Computed values

PBEsol on HSE06 bands+SOC predicts that free holes in hexagonal MoTe₂ has a drift mobility at 300 K of 110 cm2/V·s, a weighted mobility μw at 300 K of 270 cm2/V·s, a diffusivity at 300 K of 2.8 cm²/s, a momentum relaxation time at 300 K of 59 fs, an acoustic phonon contribution to resistivity (to the nearest 5%) of 15 and a m*_cond(300 K) of 0.96 mₑ.